First-principles data

PET-OMat-S (machine-learned potential) run on Ta2Cr3Cu in R-3m, No. 166 finished: unit cell volume (hexagonal axes) = 247.3 Å³, number of atoms in the cell = 18
vdW-DF-C09 run on TiMo2Mn in F-43m, No. 216 finished: unit cell volume (Z = 4) = 225.8 Å³, volume per atom = 14.11 Å³
r2SCAN+rVV10 run on CsPrMnTe3 in Cmcm finished: unit cell volume (24 atoms) = 913.2 Å³, volume per atom = 38.05 Å³
PBEsol run on rutile WO2 finished: unit cell volume (6 atoms) = 66.02 Å³
PBEsol run on Mo2Ru3Co3 in Amm2, No. 38 finished: unit cell volume = 200.8 Å³, number of atoms in the cell = 16
SevenNet-l3i5 (machine-learned potential) run on Ca4As2ClBr in P2/m, No. 10 finished: unit cell volume = 221.8 Å³, number of formula units Z = 1, volume per atom = 27.72 Å³
PBEsol run on WMo2Co2 in I4mm, No. 107 finished: unit cell volume = 133.2 Å³, number of formula units Z = 2
PBEsol run on ErAgIn in P-62m, No. 189 finished: unit cell volume = 207.7 Å³, number of formula units Z = 3
GFN1-xTB (tight binding) run on B4N3P in Imm2, No. 44 finished: unit cell volume = 164.4 Å³, number of atoms in the cell = 16
r2SCAN+U run on NiV2(PO4)3 in P-1, No. 2 finished: unit cell volume (Z = 2) = 425.2 Å³
SevenNet-l3i5 (machine-learned potential) run on AgPO3 in R3m, No. 160 finished: unit cell volume (hexagonal axes) = 220.9 Å³, number of atoms in the cell = 15
r2SCAN+D3(BJ) run on ZrTe in P4/nmm finished: unit cell volume = 100.3 Å³, number of atoms in the cell = 4
r2SCAN run on Sc2AgSi2 in P4/mbm finished: unit cell volume (Z = 2) = 178.0 Å³
r2SCAN+rVV10 run on Ni2Te in P4/nmm, No. 129 finished: unit cell volume (6 atoms) = 87.24 Å³, volume per atom = 14.54 Å³
PBEsol+D3 run on Zn2SeS in Cm finished: unit cell volume = 494.4 Å³, number of atoms in the cell = 24, volume per atom = 20.60 Å³
PBEsol run on cubic Ti2C finished: unit cell volume = 625.1 Å³, number of atoms in the cell = 48